DFT results

CsLiTeCl₆ (space group P312, #149) by r²SCAN+D4 => conventional cell volume 296.4 Å³, number of formula units Z 1
GaCrTaO₆ (space group P4₂nm, #102) by DFT-r2SCAN => conventional cell volume (18 atoms) 186.5 Å³
wurtzite cuprous iodide by MS2 => conventional cell volume 107.2 Å³, number of formula units Z 2
Ca₃FeRhO₆ (space group R3̄c, #167) by DFT-r2SCAN => conventional cell volume (hexagonal axes) 779.5 Å³, number of formula units Z 6
MnCoIr₂Si₂ (space group P2₁/m, #11) by DFT-r2SCAN => conventional cell volume 161.9 Å³, number of formula units Z 2, volume per atom 13.49 Å³
Mg₂ScCd (space group I4/mmm, #139) by r²SCAN-L => conventional cell volume 344.4 Å³, number of atoms in the cell 16
B₃P₂Sb (space group P4̄m2, #115) by DFT-r2SCAN => conventional cell volume (12 atoms) 163.7 Å³
tantalum(V) oxide (space group Cmmm, #65) by PET-OMAD-S (machine-learned potential) => conventional cell volume (14 atoms) 192.9 Å³
Ag₃SbSe₃Te (space group R3m, #160) by DFT-r2SCAN => conventional cell volume (hexagonal axes) 870.6 Å³, number of formula units Z 3
Fe₃SnGe (space group R3̄m, #166) by DFT-r2SCAN => conventional cell volume (hexagonal axes) 458.7 Å³, number of formula units Z 6
TaRh (space group P4/nmm) by DFT-HSE06 => conventional cell volume 63.83 Å³, number of atoms in the cell 4
SnCd5SeTe5 (space group Pm) by DFT-PBEsol => conventional cell volume (12 atoms) 365.8 Å³, volume per atom 30.48 Å³
Pb₂TiO₅ (space group Ima2, #46) by r²SCAN+rVV10 => conventional cell volume 865.3 Å³, number of atoms in the cell 64, volume per atom 13.52 Å³
rock-salt lanthanum antimonide (space group Fm3̄m, #225) by DFT-PBEsol => conventional cell volume (Z = 4) 268.8 Å³
silicon diselenide (space group P6₃/mmc, #194) by rev-vdW-DF2 => conventional cell volume (6 atoms) 122.6 Å³
SmNi₃Si₂ (space group P6/mmm, #191) by DFT-PBE => conventional cell volume (Z = 1) 85.98 Å³
Sc2TaC2N (space group P-3m1) by revTPSS => conventional cell volume (6 atoms) 69.18 Å³
PdAu₄Sn (space group P1̄, #2) by DFT-r2SCAN => conventional cell volume (6 atoms) 107.0 Å³, volume per atom 17.84 Å³
platinum (space group P6₃/mmc, #194) by DFT-r2SCAN => conventional cell volume 61.38 Å³, number of atoms in the cell 4
Ba₂PrMoO₆ (space group C2/m, #12) by r²SCAN+U => conventional cell volume (20 atoms) 317.0 Å³
InSbTe2 (space group P4/mmm) by MS-B86bl => conventional cell volume (4 atoms) 122.4 Å³, volume per atom 30.59 Å³
CoPd₃Ni₂ (space group Amm2, #38) by DFT-r2SCAN => conventional cell volume 158.1 Å³, number of formula units Z 2
Hf3Ru2NiGa2Al (space group Amm2) by DFT-r2SCAN => conventional cell volume (Z = 2) 289.5 Å³
Mg₄Rh₇P₆ (space group Im3̄m, #229) by DFT-r2SCAN => conventional cell volume (Z = 2) 483.5 Å³